Computed values

Within HSE06, SnZrY (P4/nmm) is found to have a formation energy of -0.73 eV/atom. Bi2CrSe4 (C2/m) was studied in HSE06, where its calculated least direct gap equals 0.49 eV. Within r2SCAN+D3(BJ), Pt3Ta2S2Se8 (C2/m) is found to have a formation energy of -0.62 eV/atom. tin disulfide (Ibam) was studied in r2SCAN+rVV10 shifted to the HSE06 gap, where its refractive index at 589 nm (along a) equals 2.33, its refractive index at 589 nm (along b) equals 2.27 and its refractive index at 589 nm (along c) equals 2.57. When SnS2 (P-3m1) is measured, the refractive index is 2.85 (in the basal plane) and the refractive index is 2.16 (along c). Within r2SCAN, the (01-12) surface of Zr2N (P-3m1) is found to have a work function of 3.07 eV. GaMnCr (I4mm) was studied in r2SCAN, where its permittivity at 633 nm (ε1) equals 2.8 and its permittivity at 633 nm (ε2) equals 18. Y6SbS4 (C2/m) was studied in r2SCAN, where its mean surface energy of the equilibrium shape equals 0.68 J/m², its share of the equilibrium shape on its main form of face equals 67 %, its flatness of the equilibrium shape equals 1.014, its elongation of the equilibrium shape equals 1.02, its sphericity of the equilibrium shape equals 0.81 and its formation energy of a 5 nm particle equals -1.721 eV per atom. Sn2Ni (P-1) was studied in r2SCAN, where its states at the Fermi level equals 0.48 per eV per atom. An interstitial Pd atom (Pd_{i}) in anatase titanium dioxide was studied in HSE06 (remark: further charges may be stable), where its transition level above valence band (+4/+2) equals 1.36 eV, its transition level below conduction band (+4/+2) equals 2.30 eV, its transition level above valence band (+2/+1) equals 3.04 eV, its transition level below conduction band (+2/+1) equals 0.62 eV, its transition level above valence band (+1/0) equals 3.53 eV and its transition level below conduction band (+1/0) equals 0.14 eV. The (331) surface plane of zinc-blende ZnPo was studied in r2SCAN+rVV10 (remark: may be polar), where its surface energy equals 0.48 J/m2. Within r2SCAN+rVV10, Ba2Ca2BiSbO (I4mm) (at 300 K) is found to have a lattice thermal conductivity within one 100 nm grain (a) of 2.4 W/(m K), a lattice thermal conductivity within one 100 nm grain (b) of 2.4 W/(m K) and a lattice thermal conductivity within one 100 nm grain (c) of 0.69 W/(m K). Within r2SCAN shifted to the HSE06 gap, NiMg2Na2H6 (Pnma) is found to have a calculated onset above band gap of 0.32 eV, an onset of direct absorption at 10 per μm of 3.07 eV, a direct absorption at 589 nm of 0.00 per μm and an efficiency of an ideal solar cell 0.5 μm thick by direct absorption of 6.2 %.